First-principles data

At the r2SCAN level, the 193Ir Mössbauer spectrum of Ir6 Sc1 W1 in P4/mmm shows a ⟨δ⟩ relative to Ir metal of 0.55 mm/s. At the r2SCAN level, the 193Ir Mössbauer spectrum of Co1 Cu1 In2 Ir2 Ti2 in P4̄m2 shows a ⟨δ⟩ relative to Ir metal of 0.61 mm/s. According to r2SCAN, the 193Ir Mössbauer spectrum of CaBe2Ge2-type GdIr₂Si₂ has a ⟨δ⟩ relative to Ir metal of 0.70 mm/s. At the r2SCAN level, the 193Ir Mössbauer spectrum of Fe2Rh3Ir3 in Pmmm shows a ⟨δ⟩ relative to Ir metal of 0.63 mm/s. At the r2SCAN level, the 193Ir Mössbauer spectrum of Ca2Ir4InSn3 in P-4m2 shows a ⟨δ⟩ relative to Ir metal of -0.20 mm/s. At the r2SCAN level, the 193Ir Mössbauer spectrum of Ir4 Mo1 Ti5 in P4/mmm shows a ⟨δ⟩ relative to Ir metal of 1.33 mm/s. According to r2SCAN, the 193Ir Mössbauer spectrum of B2 In1 Ir3 in Pmma has a ⟨δ⟩ relative to Ir metal of -0.84 mm/s. According to r2SCAN, the 193Ir Mössbauer spectrum of Ir5 Mn1 in Cm has a ⟨δ⟩ relative to Ir metal of 0.17 mm/s. According to r2SCAN, the 193Ir Mössbauer spectrum of Ir4 La3 P4 in Immm has a ⟨δ⟩ relative to Ir metal of -0.19 mm/s. According to r2SCAN, the 193Ir Mössbauer spectrum of Sr3Ir7Ga2 in R-3m has a ⟨δ⟩ relative to Ir metal of 0.71 mm/s. At the r2SCAN level, the 193Ir Mössbauer spectrum of Ca2Ir5SnSi2 in P4/mbm shows a ⟨δ⟩ relative to Ir metal of -0.41 mm/s.